Compound & Space group & System & Functional & Work function [eV] \\
\hline
IrY2Ge & P2_1/m, No. 11 & (1 0 0) face, 10.7 Å film & optB88-vdW & 3.76 \\
Sn2La5O12 & C2/m, No. 12 & (1 0 0) face, top layer 2 O, then 2 O and 2 La & r2SCAN meta-GGA & 6.23 \\
Rh3MgSr3 & Cmcm, No. 63 & (0 0 1) face, top layer Sr, then Rh & r2SCAN meta-GGA & 2.54 \\
InSrN & - & slab model of the (100) surface, about 10 Å thick (on the ordered crystal's own axes) & r2SCAN meta-GGA & 3.00 \\
Al2ZnAg & R-3m, No. 166 & (10-14) face, top layer Al2ZnAg, then Al2ZnAg & r2SCAN meta-GGA & 4.27 \\
Al4C2SeS & I-4 & (101) surface, ending in half a plane of Se over Al & r2SCAN meta-GGA & 5.12 \\
Pt5Co3 & Cmmm, No. 65 & (2 2 1) face, top layer Pt5Co3, then Pt5Co3 & r2SCAN meta-GGA & 5.18 \\
Y2Pd & Pnma & (100) surface, ending in half a plane of Y over Y and Pd & r2SCAN meta-GGA & 2.75 \\
Ni2GeP & Pbcm, No. 57 & (1 2 0) face, no spin & r2SCAN meta-GGA & 5.02 \\
Ti2TaSiC4 & P3m1, No. 156 & (11-20) face, 8.2 Å film & r2SCAN meta-GGA & 3.55 \\
Ni7Si8 & P2/m, No. 10 & (1 0 0) face, top layer Ni, then Si & r2SCAN meta-GGA & 4.75 \\
Sr2PtZn & P21/m & (100) surface, 11.5 Å film & r2SCAN+SOC & 3.06 \\
PtTaTe5 & Cmcm, No. 63 & (0 1 0) face & r2SCAN+D4 & 4.83 \\
Cu3Au-type SnNi3 & - & (1 0 0) face, top layer 2 Ni, then NiSn & r2SCAN meta-GGA & 4.76 \\
ScRh3C & Pm-3m & (111) surface, ending in half a plane of C over ScRh3 & r2SCAN meta-GGA & 4.95 \\
ErTiGe & P4/nmm & (101) surface, ending in Ti over 2 Ge & r2SCAN meta-GGA & 3.65 \\